First-principles data

Formula, Space group, Theory, Result
CaSiN₂, I4̄2d, PET-OMat-S+D3(BJ) (machine-learned potential), conventional cell volume 190.8 Å³; number of atoms in the cell 16
Bi₈Te₃, R3̄m, r²SCAN+D4, volume of the unit cell (hexagonal axes) 1170 Å³; number of formula units Z 3; volume per atom 35.44 Å³
Si₂CO₆, C222, MACE-MPA-0 (machine-learned potential), unit cell volume 212.9 Å³; number of formula units Z 2
Rh₄SrBaGe₄, C2/m, MACE-MPA-0 (machine-learned potential), unit cell volume 417.5 Å³; number of formula units Z 2; volume per atom 20.87 Å³
BiSb, R3m, PBE+D3(BJ), unit-cell volume (hexagonal axes) 193.6 Å³; number of atoms in the cell 6
UKCsBr₆, F4̄3m, LDA+U, unit cell volume 1197 Å³; number of formula units Z 4; volume per atom 33.26 Å³
Ca2Ag, I4/mcm, PBEsol, volume of the conventional unit cell 356.7 Å³; number of formula units Z 4
K2TlScBr6, Fm-3m, PET-OMat-S (machine-learned potential), cell volume V (40 atoms) 1582 Å³
Mo₃MnV₄, Im3̄m, PET-OMat-S (machine-learned potential), unit cell volume (16 atoms) 222.3 Å³
ordered Mg₂Si₀.₅Ge₀.₅, P4/mmm, WC, unit cell volume 128.0 Å³; number of atoms in the cell 6
MoAs, P6̄m2, HSE06, unit cell volume 31.47 Å³; number of formula units Z 1
Al₈CoTa₂Ti, Pmm2, PET-OMat-S (machine-learned potential), unit-cell volume (12 atoms) 184.6 Å³; volume per atom 15.39 Å³
Ba2BiSbO6, C2/m, r²SCAN+D3(BJ)-ATM+SOC, volume of the unit cell 312.4 Å³; number of formula units Z 2; volume per atom 15.62 Å³
Pd₂ZrHf, Pmmm, HISS, unit cell volume 74.10 Å³; number of formula units Z 1
RbAlSn2Ge3, P42/mmc, r2SCAN, cell volume V 413.4 Å³; number of formula units Z 2
WSSe, Cm, PET-OMat-S+D3(BJ) (machine-learned potential), unit-cell volume (12 atoms) 226.2 Å³